1. CoNiSi$_4$ (P4/mmm): r²SCAN compressive thermal stress along a per unit temperature rise in a fixed cell at 300 K 4.6 MPa/K, temperature derivative of thermal pressure in the b direction at 300 K 4.6 MPa/K, thermal pressure slope ∂P$_{th}$/∂T along c at 300 K 4.5 MPa/K